DFT results

formula & symmetry & case & method & result & observed \\
\hline
trigonal GaInSe2 & P3m1, No. 156 & two-dimensional crystal, 2 ML & LDA & cleaving energy 0.16 J/m^2 & - \\
rhombohedral Mg2O6SiTi & R-3, No. 148 & - & r2SCAN & calculated density 3.86 g cm⁻³; energy relative to competing phases 90 meV atom⁻¹; cohesive energy 6.05 eV/atom & - \\
cubic Ag & Fm-3m, No. 225 & - & WC & ⟨vF⟩ 14.12 10⁵ m/s; polarization-averaged intraband plasma energy 9.198 eV; mean ρ0 × λ over crystal directions 8.372 10⁻¹⁶ Ω m² & plasma energy = 8.81 eV \\
GaAlP2 & P3m1 & - & PBEsol & Debye characteristic temperature from elastic data 465.7 K & - \\
rhombohedral Bi2Se3 & - & two-dimensional crystal, 2 ML & PBE+D3(BJ) & cleaving energy 0.41 J/m^2 & - \\
rhombohedral InPbTe2 & R-3m, No. 166 & - & PBE & net spin moment 0.00 μB/atom & - \\
rhombohedral Ba2BiLuO6 & R-3, No. 148 & - & r2SCAN & calculated density 8.09 g cm⁻³; energy relative to competing phases -98 meV atom⁻¹; cohesive energy 5.45 eV/atom & - \\
AlAsO4 & P3121 & - & r2SCAN+rVV10 & formation energy per atom -2.21 eV/atom & formation enthalpy = -1431.1 kJ/mol, or -2.4721 eV/atom (298.15 K) \\